DFT results

At the DFT-PBE level, SiO2 [C2] (at 5 GPa) shows a calculated band gap of 5.91 eV. In the lab, SiO2 (phase not stated) at ambient pressure shows a band gap of 9.0 eV (300 K).

At the DFT-r2SCAN level, TiFe3 [Pm-3m] shows a volume of 12.6 Å³ per atom.